DFT results

crystal & space group & functional & distance to the convex hull [meV/atom] & crystal binding energy relative to isolated atoms [eV atom⁻¹] & calculated density [g/cm^3] \\
\hline
Cr1 Se3 Y1 & Pnma, No. 62 & DFT-r2SCAN & 55 & 4.50 & 5.82 \\